IrAl$_2$O$_6$ (P4$_2$/mnm, no. 136) by r²SCAN => largest local moment 0.34 μ_B, magnetisation μ$_{0M}$ 0.00 T, modulus of the electron spin polarization P(E$_F$) 0.00 %, energy of the lowest non-ferromagnetic order relative to the ferromagnetic state -13 meV per magnetic atom
Al$_2$Mn$_5$VSi$_{10}$ (P2, no. 3) by r²SCAN => largest local moment 1.51 μ_B, magnetisation μ$_{0M}$ 0.00 T, modulus of the electron spin polarization P(E$_F$) 0.00 %, energy of the lowest non-ferromagnetic order relative to the ferromagnetic state -32 meV per magnetic atom
Rh$_4$Mn$_4$C (I4/mmm, no. 139) by r²SCAN => largest local moment 4.08 μ_B, magnetisation μ$_{0M}$ 0.10 T, modulus of the electron spin polarization P(E$_F$) 2 %, energy of the lowest non-ferromagnetic order relative to the ferromagnetic state -123 meV per magnetic atom
Ti$_4$Cr$_2$Ba$_2$O$_{13}$ (C2/m, no. 12) by HSE => largest local moment 2.39 μ_B, magnetisation μ$_{0M}$ 0.00 T, energy of the lowest non-ferromagnetic order relative to the ferromagnetic state -7 meV per magnetic atom
Fe$_{47}$LiGe$_{16}$ (I4/mmm, no. 139) by r²SCAN => largest local moment 2.76 μ_B, magnetisation μ$_{0M}$ 1.81 T, modulus of the electron spin polarization P(E$_F$) 2 %, energy of the lowest non-ferromagnetic order relative to the ferromagnetic state 65 meV per magnetic atom
V$_3$CaO$_8$ (P2$_1$/m, no. 11) by r2SCAN+U => largest local moment 0.64 μ_B, magnetisation μ$_{0M}$ 0.00 T, energy of the lowest non-ferromagnetic order relative to the ferromagnetic state -20 meV per magnetic atom
SrW2O6 (Pnma) by HSE => largest local moment 0.23 μ_B, magnetisation μ$_{0M}$ 0.10 T
Sr$_5$CsN$_{10}$ (Cmme, no. 67) by r2SCAN+rVV10 => largest local moment 0.26 μ_B, magnetisation μ$_{0M}$ 0.00 T, modulus of the electron spin polarization P(E$_F$) 0.00 %